DFT results

compound; symmetry; case; theory; result
Al3Fe2Si; Fd-3m; -; r2SCAN+DMFT at 600 K with a fixed double counting; relative change in resistivity for a tenfold reduction in the assumed scattering rate 84 %
Fe8Ga; I4/mmm; j: 1.0, double counting: fixed, bands: r2scan, kelvin: 600; r2SCAN+DMFT at 600 K with J = 1 eV and a fixed double counting; "relative change in resistivity for a tenfold reduction in the assumed scattering rate 3 %; paramagnetic PF (DMFT, 600 K) 0.1 μW/(cm K²); paramagnetic-state electron thermal conductivity at 600 K from dynamical mean-field theory 11.9 W/m·K"